tetragonal ordered MgTe0.5Se0.5 (space group I-42d, No. 122), Mg(i), in the growth limit that most favours this defect; r2SCAN+rVV10 with HSE06 band edges; midgap formation energy: 0.58 eV
tetragonal Sc2MgNi (space group P4/mmm, No. 123); r²SCAN (remark: metallic, and in good metals electrons carry most of the heat); Pugh ratio (K/G): 2.04; P-wave velocity VP: 5.46 km/s; transverse elastic wave velocity vt: 2.97 km/s; Debye velocity: 3.32 km/s; Debye characteristic temperature: 365 K; minimum lattice thermal conductivity: 0.87 W/(m K)